Calculated properties

With DFT-r2SCAN, we obtain for Ba5Zn4Ga in P4/mmm an average QTAIM charge of Ba of 1.05 e, an average QTAIM charge of Zn of -1.02 e and an average QTAIM charge of Ga of -1.19 e. With DFT-r2SCAN, we obtain for AuPd2Sr2 in Immm, no. 71 an average QTAIM charge of Sr of 1.35 e, an average QTAIM charge of Pd of -0.88 e and an average QTAIM charge of Au of -0.92 e. Calculations on Ge2SiSn in I-42d, no. 122 with DFT-r2SCAN yield an average QTAIM charge of Sn of 0.36 e, an average QTAIM charge of Ge of -0.36 e and an average QTAIM charge of Si of 0.36 e. With r²SCAN+U, we obtain for UV2O6 in P-31m an average QTAIM charge of U of 3.04 e, an average QTAIM charge of V of 2.02 e and an average QTAIM charge of O of -1.18 e.